First-principles data

[r2SCAN] Y3TeO7 [Cmcm, orthorhombic]: net magnetic moment μ = 0.00 Bohr magnetons per atom
[r²SCAN+rVV10] CsInNpCl6 [P312, trigonal]: net magnetic moment μ = 0.33 Bohr magnetons per atom
[r²SCAN+U] K4Fe12O19(OH)2 [C2/m]: net magnetic moment μ = 0.00 Bohr magnetons per atom
[HSE06] InTa3O9 [C2/c]: net magnetic moment μ = 0.00 Bohr magnetons per atom
[r2SCAN] Ni2IrSi [P4/mmm, tetragonal]: net magnetic moment μ = 0.20 Bohr magnetons per atom
[r2SCAN] Ca3Gd4O9 [R3, rhombohedral]: net magnetic moment μ = 0.00 Bohr magnetons per atom
[r2SCAN] NbRh4Pt4 [I4/mmm]: net magnetic moment μ = 0.00 Bohr magnetons per atom
[r2SCAN] In2GaAlAs4 [I-4]: net magnetic moment μ = 0.00 Bohr magnetons per atom
[r2SCAN] Cs2Pa3IrO12 [C2/m, monoclinic]: net magnetic moment μ = 0.00 Bohr magnetons per atom
[r²SCAN+rVV10] Fe3CoNi2Zn2N2 [Fmmm, orthorhombic]: net magnetic moment μ = 0.90 Bohr magnetons per atom
[r2SCAN] Cu2GaO4 [I41/amd, tetragonal]: net magnetic moment μ = 0.43 Bohr magnetons per atom
[vdW-DF2] Mn2Fe3Co3 [R-3m, rhombohedral]: net magnetic moment μ = 0.39 Bohr magnetons per atom
[LDA] Rh2Co3Ni [C2/m, monoclinic]: net magnetic moment μ = 0.99 Bohr magnetons per atom
[r²SCAN+rVV10] SrIr2In2 [I4/mmm, tetragonal]: net magnetic moment μ = 0.00 Bohr magnetons per atom
[r2SCAN] Sc3O4 [P-3, trigonal] (remark: the magnetic order is undecided): net magnetic moment μ = 0.04 Bohr magnetons per atom
[r²SCAN+D4] tetradymite-type Sb2Te2Se [R-3m]: net magnetic moment μ = 0.00 Bohr magnetons per atom